monoclinic Na3NdBi2S6 (C2/m, no. 12) | r2SCAN meta-GGA | electron mass (along b): 0.48 m_e | electron mass (along a): 0.48 m_e | electron mass (normal to the ab plane): 17 m_e
tetragonal Cs4FeSbCl12 (P4/mmm, no. 123) | r2SCAN+U+rVV10 | volume: 29.6 Å³ per atom
sulvanite-type Cu3TaTe4, Dy on the Cu site, at the chemical potential limit most favorable to the defect | r2SCAN+rVV10 with HSE06 band edges | formation energy with Fermi level in mid gap: 2.75 eV
Ge4RuP4 (P1) | DFT (PBEsol) | lowest optical phonon at the zone centre (negative if imaginary): 128.7 cm⁻¹
orthorhombic Y2ScZn2 (Immm, no. 71) | r2SCAN meta-GGA | magnetisation: 0.11 T | spin polarisation at Fermi level: 22 %
Ni2In3(01-11) on a Ru(10-10) substrate, lattice match 2 | r2SCAN+rVV10 | work of separation: 3.32 J/m² | shortest distance across: 2.33 Å | contact potential: -0.595 eV
ZrNb2O7 (Pa-3) | HSE06 hybrid DFT | calculated least direct gap: 5.20 eV | density: 3.29 g/cm³ | energy above competing phases: 39 meV/atom
hexagonal SrPd6As4 (P-6m2, no. 187) | r2SCAN meta-GGA | shear modulus: 28.5 GPa | Young's modulus: 79.6 GPa | Poisson ratio: 0.40 | density: 8.96 g/cm³ | hydrostatic bulk modulus: 127 GPa | universal anisotropy index: 0.09
orthorhombic BaZnZr2N4 (Cmcm, no. 63) | HSE06 with spin–orbit coupling | undoped Seebeck coefficient (a, 900 K): -548 μV/K | undoped Seebeck coefficient (b, 900 K): -604 μV/K | undoped Seebeck coefficient (c, 900 K): -195 μV/K
orthorhombic Sr4Ir (Cmce, no. 64) | r2SCAN+rVV10 | elastic constant (C44): 6.4 GPa | elastic constant (C55): 12.3 GPa | elastic constant (C66): 7.4 GPa
tetragonal Sc4RuCo (I422, no. 97), at 8 gigapascals | DFT (PBEsol) | calculated band gap: 0.00 eV
monoclinic Al3AsTe3 (Cm, no. 8) | HSE06 hybrid DFT | electronic permittivity: 7.66 | refractive index: 2.77 | birefringence: 0.044 | reflectance below the gap: 0.220 | electronic polarisability: 33.0 Å³ per formula unit
orthorhombic Ir6Zn3ZrAl2 (Immm, no. 71), +1.5% biaxial (100) strain at constant perpendicular cell length | OFR2 | density of states within about 0.4 eV of the Fermi level: 0.249 states/eV per atom
ZrNiSi2 (Immm) | r2SCAN meta-GGA | permittivity at 633 nm (ε1): 6.5 | permittivity at 633 nm (ε2): 20
triclinic KOsH2Br8 (P-1, no. 2) | r2SCAN+rVV10 | energy above hull: 21 meV/atom | cohesive energy: 2.69 eV/atom | density: 4.16 g/cm³ | formation energy with spin-orbit coupling: -0.520 eV/atom
rhombohedral Ga3BP4 (R3m, no. 160), [0001] axis strained uniaxially by +2% | GFN1-xTB (tight binding) | energy relative to the unstrained cell: 3.705 meV/atom | uniaxial stress, positive in tension: 2.958 GPa
InBiS2 (R-3m) | AM05 | elastic constant C44: 36.96 GPa | highest zone-centre vibration of the computed cell: 210.6 cm⁻¹ | Poisson's ratio (Hill average): 0.266 | longitudinal speed of sound in a polycrystal: 3.483 km/s | transverse speed of sound in a polycrystal: 1.966 km/s | elastic Debye temperature: 220.9 K
cubic Cd4Be3Si3O12Te (P-43n, no. 218) | r2SCAN meta-GGA | distance to the next valence band: 0.00 eV
orthorhombic HfFe6Si6 (Immm, no. 71) | r2SCAN meta-GGA | formation energy: -0.35 eV per atom
monoclinic Sc6GaSe3S2 (C2/m, no. 12) | r2SCAN meta-GGA | plasma frequency: 3.55 eV | rms Fermi velocity: 4.37 ×10⁵ m/s | resistivity times mean free path: 18.5 ×10⁻¹⁶ Ω m² | lowest plasma frequency: 2.60 eV | highest plasma frequency: 3.94 eV | resistivity times mean free path along best axis: 14.5 ×10⁻¹⁶ Ω m²
tetragonal LaNbIr2Al (I-4m2, no. 119) | r2SCAN meta-GGA | permittivity at 633 nm (ε1): 2.4 | permittivity at 633 nm (ε2): 17
cubic La2Y2Rh3 (I213, no. 199) | r2SCAN meta-GGA | colour CIELAB (L*): 78 | colour CIELAB (a*): 0.00 | colour CIELAB (b*): 0.00 | colour CIELAB (C*): 0.00
hexagonal FrYTe2 (P63/mmc, no. 194) | HSE06 hybrid DFT | volume: 40.3 Å³ per atom
orthorhombic Ca4Mn2O7 (Cmce, no. 64) | r2SCAN+U | gap slope with pressure: -1.1 meV/GPa | calculated gap slope with log volume: 0.13 eV | calculated least direct gap slope with log volume: -0.39 eV | log moment slope with log volume: 0.28 | hydrostatic bulk modulus: 113 GPa